Simulation summary

Mg8Zn2Ga3 [Cmmm, orthorhombic] / r2SCAN / ΔE_hull: 104 meV per atom / cohesive energy Ec: 1.98 eV/atom / N(EF): 0.38 per eV per atom / unenhanced Sommerfeld coefficient γ: 11.6 mJ/(mol K²) / mass per unit volume: 3.25 g/cc
BaSr2Pt [Cc, monoclinic] / r2SCAN / ΔE_hull: 16 meV per atom / cohesive energy Ec: 3.38 eV/atom / N(EF): 0.71 per eV per atom / unenhanced Sommerfeld coefficient γ: 6.72 mJ/(mol K²) / mass per unit volume: 4.67 g/cc / formation energy per atom including spin-orbit coupling: -0.524 eV/atom
TaV2Au2 [I4/mmm, tetragonal] / r2SCAN / ΔE_hull: 24 meV per atom / cohesive energy Ec: 4.96 eV/atom / N(EF): 0.57 per eV per atom / unenhanced Sommerfeld coefficient γ: 6.70 mJ/(mol K²) / mass per unit volume: 13.84 g/cc / formation energy per atom including spin-orbit coupling: -0.151 eV/atom
CaNi6Ge4 [P-6m2, hexagonal] / r2SCAN / ΔE_hull: 3 meV per atom / cohesive energy Ec: 4.53 eV/atom / N(EF): 0.43 per eV per atom / unenhanced Sommerfeld coefficient γ: 11.1 mJ/(mol K²) / mass per unit volume: 7.64 g/cc
V2Pd8Au [C2/m] / r2SCAN / ΔE_hull: 16 meV per atom / cohesive energy Ec: 4.36 eV/atom / N(EF): 0.72 per eV per atom / unenhanced Sommerfeld coefficient γ: 18.7 mJ/(mol K²) / mass per unit volume: 11.65 g/cc / formation energy per atom including spin-orbit coupling: -0.221 eV/atom
RbPdTl [P21/m, monoclinic] / r2SCAN / ΔE_hull: 0.0 meV per atom / cohesive energy Ec: 2.52 eV/atom / N(EF): 0.28 per eV per atom / unenhanced Sommerfeld coefficient γ: 1.98 mJ/(mol K²) / mass per unit volume: 6.75 g/cc / formation energy per atom including spin-orbit coupling: -0.231 eV/atom
Pd3Ag2As2 [C2/m, monoclinic] / r2SCAN / ΔE_hull: 66 meV per atom / cohesive energy Ec: 3.59 eV/atom / N(EF): 0.31 per eV per atom / unenhanced Sommerfeld coefficient γ: 5.11 mJ/(mol K²) / mass per unit volume: 9.57 g/cc
Zr3Fe5Co3Al [R3m] / r2SCAN / ΔE_hull: 84 meV per atom / cohesive energy Ec: 5.07 eV/atom / N(EF): 0.68 per eV per atom / unenhanced Sommerfeld coefficient γ: 19.3 mJ/(mol K²) / mass per unit volume: 7.47 g/cc